Calculated properties

According to r²SCAN, a random substitutional alloy of Ag0.5Cu0.5AlS2 (I-42d, #122) has a mean nearest-neighbor Cu–S bond distance of 2.34 angstrom and a mean nearest-neighbor Ag–S bond distance of 2.53 angstrom.

According to r2SCAN+rVV10, a random substitutional alloy of MoTe0.733S1.267 (P6_3/mmc, #194) has a mean nearest-neighbor Mo–S bond distance of 2.41 angstrom and a mean nearest-neighbor Mo–Te bond distance of 2.71 angstrom.

According to r²SCAN, a random alloy of RhAl0.25Mn0.75 (Pm-3m) has a mean nearest-neighbor Rh–Al bond distance of 2.59 angstrom and a mean nearest-neighbor Rh–Mn bond distance of 2.63 angstrom.

According to r2SCAN+rVV10, a random substitutional alloy of Sn0.062Cd0.938S (P6_3mc, #186) has a mean nearest-neighbor Cd–S bond distance of 2.54 angstrom and a mean nearest-neighbor Sn–S bond distance of 2.74 angstrom.

According to r²SCAN, a random substitutional alloy of ScAs0.5V0.5O4 (I4_1/amd, #141) has a mean nearest-neighbor V–O bond distance of 1.70 angstrom and a mean nearest-neighbor As–O bond distance of 1.68 angstrom.

At the r2SCAN+U level, a random substitutional alloy of LaTi0.75V0.25O3 (Pnma, #62) shows a mean nearest-neighbor V–O bond distance of 2.09 angstrom and a mean nearest-neighbor Ti–O bond distance of 2.02 angstrom.

According to r²SCAN, a random substitutional alloy of Mo0.067Ga0.933As (F-43m, #216) has a mean nearest-neighbor Ga–As bond distance of 2.46 angstrom and a mean nearest-neighbor Mo–As bond distance of 2.47 angstrom.

At the r²SCAN level, a random substitutional alloy of Ni3Ge0.5Sn0.5 (Pm-3m, #221) shows a mean nearest-neighbor Ni–Ge bond distance of 2.52 angstrom and a mean nearest-neighbor Ni–Sn bond distance of 2.59 angstrom.